DFT results

compound, symmetry, functional, remark, result
As1 O8 Sc2 V1, "Amm2, No. 38", PET-OMat-S (machine-learned potential), -, conventional cell volume 323.7 Å³; number of atoms in the cell 24
Na1 P1 Zn1, "P4/nmm, No. 129", r²SCAN, -, unit cell volume 111.9 Å³; number of formula units Z 2
Ru3 V2, "I4/mmm, No. 139", r²SCAN, -, unit cell volume (Z = 2) 135.7 Å³
Mo3ReS4Se4, P3m1, GFN1-xTB (tight binding), doubtful: it relaxed to a cell whose proportions differ from the given one's by over 8%, cell volume V 224.4 Å³; number of formula units Z 1; volume per atom 18.70 Å³
CrB-type SrSi, Cmcm, GGA-PBE, -, volume of the conventional unit cell (8 atoms) 222.1 Å³
Ge1 Hf2 O8 Sn1, "Cmmm, No. 65", GGA-PBEsol, -, volume of the conventional unit cell 278.2 Å³; number of formula units Z 2
tetragonal titanium hydride, -, MACE-MPA-0 (machine-learned potential), doubtful: it relaxed to a cell whose proportions differ from the given one's by over 8%, unit-cell volume 42.54 Å³; number of formula units Z 2; volume per atom 7.091 Å³
Cu3Ga, Pmmn, r²SCAN, -, unit cell volume 97.04 Å³; number of formula units Z 2
Al3 As1 Ga2 Sb4, "R3m, No. 160", PET-MAD-S 1.6 (machine-learned potential), -, volume of the unit cell (hexagonal axes) 837.5 Å³; number of formula units Z 3
Co1 Mg1 O3, "R3̄, No. 148", GGA-PBEsol, -, conventional cell volume (hexagonal axes) 279.0 Å³; number of atoms in the cell 30
BaB2O4, R3c, r²SCAN, -, cell volume (hexagonal axes) 1738 Å³; number of formula units Z 18
TiSiC2, P63mc, GGA-PBE, -, cell volume V 94.52 Å³; number of atoms in the cell 8
Au1 Bi1 Hg2, "F4̄3m, No. 216", PET-OMat-S (machine-learned potential), -, unit cell volume 392.9 Å³; number of formula units Z 4
Mn1 Nb1 P2, "P3̄m1, No. 164", GGA-PBE, -, volume of the conventional unit cell (4 atoms) 57.72 Å³
Co3Pd5, P4/mmm, PET-OMat-S (machine-learned potential), -, unit-cell volume (8 atoms) 110.5 Å³
Br1 K4 P1, "R3̄m, No. 166", GGA-PBEsol, -, unit cell volume (hexagonal axes) 711.7 Å³; number of atoms in the cell 18; volume per atom 39.54 Å³
Cs1 F8 Rb3, "Immm, No. 71", GGA-PBEsol, -, cell volume 455.4 Å³; number of formula units Z 2; volume per atom 18.97 Å³
As1 Li1 Sr1, "P6₃/mmc, No. 194", GGA-PBEsol, -, conventional cell volume (Z = 2) 138.4 Å³
La5Ni2Cu5, C2/m, r²SCAN, -, unit-cell volume (24 atoms) 535.9 Å³; volume per atom 22.33 Å³
palladium sulfide, "P4₂/mmc, No. 131", r²SCAN, -, cell volume V 75.40 Å³; number of formula units Z 2
KAsF6, R-3, r²SCAN, -, conventional cell volume (hexagonal axes) 331.2 Å³; number of formula units Z 3; volume per atom 13.80 Å³
bct indium, -, r²SCAN, -, unit-cell volume 52.72 Å³; number of atoms in the cell 2
hcp tantalum, -, DFT-LDA, -, unit cell volume 35.27 Å³; number of atoms in the cell 2
B3 In2 P2 Sb3, "R3m, No. 160", r²SCAN, -, "unit cell volume (hexagonal axes, Z = 3) 642.1 Å³; volume per atom 21.40 Å³"
dihafnium sulfide, "P3̄m1, No. 164", r2SCAN+D3(BJ), -, unit cell volume (Z = 1) 57.18 Å³; volume per atom 19.06 Å³
N4 Ru1 Ti1 V2, "P3m1, No. 156", TPSS, -, cell volume 85.91 Å³; number of atoms in the cell 8
Co1 Fe2 Ga4 Hf2 Ir4 Ni3, "Fmm2, No. 42", MACE-MPA-0 (machine-learned potential), -, unit cell volume 902.9 Å³; number of formula units Z 4
Ba1 Cs1 I3, "Pnma, No. 62", WC, -, unit cell volume 966.3 Å³; number of formula units Z 4
Os1 P1, "Pnma, No. 62", r2SCAN+rVV10, -, unit cell volume (Z = 4) 111.5 Å³
Ag1 Rh1 Ru4, "P6̄m2, No. 187", r²SCAN, -, unit cell volume 84.97 Å³; number of formula units Z 1
Ag5 Pt2, "C2/m, No. 12", PET-OMat-S (machine-learned potential), -, unit-cell volume (Z = 2) 237.9 Å³
Al1 Ga3 N4, "Pm, No. 6", DFT-LDA, -, conventional cell volume 87.66 Å³; number of formula units Z 1